Computed values

| compound | symmetry | theory | result |
|---|---|---|---|
| Au6CaIn5 | C2/m | DFT (r2SCAN) | E above hull 81 meV per atom; cohesion energy 3.23 eV atom⁻¹; density of states at the Fermi energy 0.38 per eV per atom; bare electronic specific heat coefficient γ 10.9 mJ/(mol K²); volumetric mass density 11.1 g/cc; ΔEf with SOC -0.340 eV atom⁻¹ |
| Al2Au4Ba3Zn2 | P-3m1 | DFT (r2SCAN) | E above hull 92 meV per atom; cohesion energy 3.27 eV atom⁻¹; density of states at the Fermi energy 0.58 per eV per atom; bare electronic specific heat coefficient γ 15.1 mJ/(mol K²); volumetric mass density 7.72 g/cc; ΔEf with SOC -0.566 eV atom⁻¹ |
| Ca2FeO4 | Cmce | r²SCAN+U | E above hull 1 meV per atom; density of states at the Fermi energy 0.07 per eV per atom; bare electronic specific heat coefficient γ 1.12 mJ/(mol K²); volumetric mass density 3.98 g/cc |
| Fe15ZnAl4 | P4/mmm | DFT (r2SCAN) | E above hull 19 meV per atom; cohesion energy 4.43 eV atom⁻¹; density of states at the Fermi energy 0.42 per eV per atom; bare electronic specific heat coefficient γ 19.8 mJ/(mol K²); volumetric mass density 6.95 g/cc |
| LaPtSn2 | Cmcm | DFT (r2SCAN) | E above hull 0.0 meV per atom; cohesion energy 4.98 eV atom⁻¹; density of states at the Fermi energy 0.38 per eV per atom; bare electronic specific heat coefficient γ 3.60 mJ/(mol K²); volumetric mass density 9.54 g/cc; ΔEf with SOC -0.935 eV atom⁻¹ |
| Hf2Pt9Sb | P4/mmm | DFT (r2SCAN) | E above hull 45 meV per atom; cohesion energy 6.35 eV atom⁻¹; density of states at the Fermi energy 0.28 per eV per atom; bare electronic specific heat coefficient γ 8.0 mJ/(mol K²); volumetric mass density 18.97 g/cc; ΔEf with SOC -0.780 eV atom⁻¹ |
| La2PdRu | Amm2 | DFT (r2SCAN) | E above hull 28 meV per atom; cohesion energy 5.08 eV atom⁻¹; density of states at the Fermi energy 0.43 per eV per atom; bare electronic specific heat coefficient γ 4.08 mJ/(mol K²); volumetric mass density 8.25 g/cc |
| BiHf2P | R3m | DFT (r2SCAN) | E above hull 50 meV per atom; cohesion energy 5.46 eV atom⁻¹; density of states at the Fermi energy 0.09 per eV per atom; bare electronic specific heat coefficient γ 0.84 mJ/(mol K²); volumetric mass density 11.64 g/cc; ΔEf with SOC -0.854 eV atom⁻¹ |
| InPdRhZn | Pmmm | DFT (r2SCAN) | E above hull 30 meV per atom; cohesion energy 3.88 eV atom⁻¹; density of states at the Fermi energy 0.22 per eV per atom; bare electronic specific heat coefficient γ 2.04 mJ/(mol K²); volumetric mass density 10.57 g/cc |
| CaIn4Rh2Sr | Amm2 | DFT (r2SCAN) | E above hull 7 meV per atom; cohesion energy 3.66 eV atom⁻¹; density of states at the Fermi energy 0.46 per eV per atom; bare electronic specific heat coefficient γ 8.72 mJ/(mol K²); volumetric mass density 7.12 g/cc |
| Cs3La2PaS6 | C2/m | r²SCAN+rVV10 | E above hull 22 meV per atom; cohesion energy 5.03 eV atom⁻¹; density of states at the Fermi energy 0.55 per eV per atom; bare electronic specific heat coefficient γ 15.7 mJ/(mol K²); volumetric mass density 4.89 g/cc; ΔEf with SOC -2.025 eV atom⁻¹ |
| AlLa2Si3Zn4 | P-4m2 | DFT (r2SCAN) | E above hull 27 meV per atom; cohesion energy 3.61 eV atom⁻¹; density of states at the Fermi energy 0.28 per eV per atom; bare electronic specific heat coefficient γ 6.6 mJ/(mol K²); volumetric mass density 5.73 g/cc |